DFT results

Calculations on CuFeO(PO₄) (Pnma) (300 K) with r²SCAN+U yield an upper cut-off frequency enclosing 50% of the integrated spectral thermal conductivity κ(ω) for 100 nm grains of 86 cm⁻¹ and an upper cut-off frequency enclosing 90% of the integrated spectral thermal conductivity κ(ω) for 100 nm grains of 226 cm⁻¹.
Calculations on RhF3 (R-3c) (at 300 K) with DFT (r2SCAN) yield an upper cut-off frequency enclosing 50% of the integrated spectral thermal conductivity κ(ω) for 100 nm grains of 97 cm⁻¹ and an upper cut-off frequency enclosing 90% of the integrated spectral thermal conductivity κ(ω) for 100 nm grains of 187 cm⁻¹.
Calculations on TlErS2 (R-3m) (at 300 K) with r²SCAN+rVV10 yield an upper cut-off frequency enclosing 50% of the integrated spectral thermal conductivity κ(ω) for 100 nm grains of 83 cm⁻¹ and an upper cut-off frequency enclosing 90% of the integrated spectral thermal conductivity κ(ω) for 100 nm grains of 197 cm⁻¹.
Calculations on ditin trisulfide (P2₁/m) (300 K) with r²SCAN+rVV10 yield an upper cut-off frequency enclosing 50% of the integrated spectral thermal conductivity κ(ω) for 100 nm grains of 46 cm⁻¹ and an upper cut-off frequency enclosing 90% of the integrated spectral thermal conductivity κ(ω) for 100 nm grains of 136 cm⁻¹.